the sodium copper hydride NaCuH2 (I-42d, No. 122) (temperature: 600, bands: hse06, doping: 21) was studied in Boltzmann transport at a constant relaxation time (r2SCAN's bands fitted to HSE06's, with spin-orbit coupling), where its Seebeck coefficient at 600 K and a hole concentration of 10²¹ cm⁻³ in the constant relaxation time approximation equals 78 μV/K, its conductivity mass for p-type doping of 10²¹ cm⁻³ at 600 K equals 1.05 m_e, its hole complexity factor at 600 K and p = 10²¹ cm⁻³ equals 1.5, its (S²σ)_max for hole doping (CRTA, τ = 10 fs, T = 600 K) equals 14.6 μW/(cm K²), its peak thermoelectric power factor (PF) for holes along the most favourable axis at 600 K with a constant relaxation time of 10 fs equals 16.5 μW/(cm K²) and its ratio of the maximum p-type power factor along the best axis to the worst-axis power factor at the same carrier concentration and 600 K equals 1.4.